Co1 Mn2 O6 V1 [R3, No. 146] was studied in SevenNet-0 (machine-learned potential), where its volume of the unit cell (hexagonal axes) equals 322.7 Å³ and its number of atoms in the cell equals 30.
Within SevenNet-l3i5 (machine-learned potential), Ga1 In1 P1 Sb1 [R3m, No. 160] is found to have a conventional cell volume (hexagonal axes) of 338.7 Å³, a number of formula units Z of 3 and a volume per atom of 28.22 Å³.
Within SevenNet-l3i5 (machine-learned potential), Ca2 O6 Pb1 Zr1 [P4/mmm, No. 123] is found to have a unit cell volume (10 atoms) of 148.3 Å³.
Within r²SCAN+rVV10, Tl2SiTe3 [P-1] is found to have a cell volume (12 atoms) of 406.4 Å³ and a volume per atom of 33.87 Å³.
D022 NbPd3 was studied in PET-MAD-S 1.6 (machine-learned potential), where its cell volume V equals 122.4 Å³ and its number of atoms in the cell equals 8.
KSnFI2 [P21/m] was studied in LDA, where its volume of the conventional unit cell (Z = 2) equals 287.9 Å³.
InCuSnS3 [P21/m] was studied in r2SCAN, where its unit cell volume (12 atoms) equals 251.1 Å³.
Within r²SCAN+rVV10, Fe2 Ga5 In1 Y8 [I4/mmm, No. 139] is found to have a unit cell volume of 721.4 Å³, a number of atoms in the cell of 32 and a volume per atom of 22.54 Å³.
Na6Ag7 [R-3m] was studied in r²SCAN+rVV10, where its unit cell volume (hexagonal axes, 39 atoms) equals 838.5 Å³.
Within optB86b-vdW, C2 Se1 Sn1 Ti4 [P-6m2, No. 187] is found to have a cell volume V of 112.8 Å³, a number of atoms in the cell of 8 and a volume per atom of 14.11 Å³.
Al5 Sr2 Zn3 [P-4m2, No. 115] was studied in PET-MAD-S 1.6 (machine-learned potential), where its volume of the conventional unit cell equals 209.9 Å³, its number of formula units Z equals 1 and its volume per atom equals 20.99 Å³.
Within PET-OMat-S (machine-learned potential), ZrNi4As2 [P42/mnm] is found to have a unit cell volume (14 atoms) of 187.6 Å³.